Simulation summary

Formula & Space group & Case & Method & Remark & Magnetic moment [Bohr magnetons per atom] \\
\hline
Y5Mg3 & P4/mmm & - & r²SCAN & - & 0.00 \\
NiPd11Tl4H3 & P4/mmm & - & r²SCAN & - & 0.00 \\
Mn$_2$Pd$_3$Pt$_2$ & #12 & - & r²SCAN & - & 0.00 \\
MnNi7 & Fm-3m & - & r2SCAN+rVV10 & - & 1.05 \\
Fe$_4$Ni$_5$ & - & slab cut parallel to the (100) plane, parent-cubic {110} orientation, thickness of about 11 Å, with replacement of the outermost iron by ruthenium & mBEEF & - & 1.61 \\
HfTiV2O8 & - & (100) film, about 10 Å thick (on the ordered crystal's own axes), with Se for the outermost O & HSE06 & - & 0.22 \\
CrMnFe$_{14}$ & #65 & - & r²SCAN & - & 2.28 \\
NaBO2 & I-42d & - & r2SCANh & - & 0.00 \\
Pb$_4$MnSe$_2$Te$_3$ & #107 & under biaxial strain of +2.4% in the (001) plane, other dimensions fixed & r2SCAN+rVV10 & not the ground state & 0.50 \\
beta-PbO & - & - & r²SCAN & - & 0.00 \\
IrF$_4$ & #43 & - & r²SCAN & - & 0.20 \\
CuMn3(PO4)4 & Pm & - & r2SCAN+U & - & 0.42 \\
C$_8$H$_{18}$N$_2$O$_{12}$Se$_2$V$_2$ & #2 & - & r2SCAN+U+rVV10 & - & 0.00 \\
SrCeO$_2$I & #63 & - & r2SCAN+U & - & 0.20 \\
Hf$_5$Zn$_4$ & #139 & - & r²SCAN & - & 0.00 \\
PdFeOTe & #129 & under uniaxial strain of -1.5% in the [110] direction & r²SCAN & doubtful: it relaxed to a cell whose proportions differ from the given one's by over 8% & 1.08 \\
Co$_5$Ni$_3$ & #65 & - & r²SCAN & - & 1.39 \\
V$_3$Ni$_2$Si & #227 & - & PBEsol & - & 0.00 \\
Co$_2$Rh$_4$Ir$_5$ & #12 & - & r²SCAN & - & 0.00 \\
L12 Co$_3$Pt & - & - & r²SCAN & - & 1.59 \\
Na$_2$Cd$_2$OTe$_2$ & #12 & - & r²SCAN & - & 0.00 \\
La2BiTe3 & P-4m2 & - & r2SCAN+rVV10 & - & 0.00 \\
Ag$_6$TcBr$_{12}$ & #148 & - & r2SCAN+rVV10 & - & 0.00 \\
ZrCuAl & #74 & - & r²SCAN & - & 0.35 \\
Cd$_2$WVN$_4$ & #187 & - & AM05 & - & 0.04 \\
MgCd2OsO6 & P21/c & - & r²SCAN & - & 0.00 \\
YScB$_4$ & #191 & - & r²SCAN & - & 0.00 \\
RbGaPaBr$_6$ & #163 & - & r2SCAN+rVV10 & - & 0.11 \\
URh2Si2 & I4/mmm & - & HSEsol & - & 0.00 \\
ScGaRh$_2$O$_6$ & #146 & - & r²SCAN & - & 0.00 \\
FePt$_2$ & #71 & - & r²SCAN & - & 1.30 \\
RuZn7 & Fm-3m & - & r²SCAN & - & 0.05 \\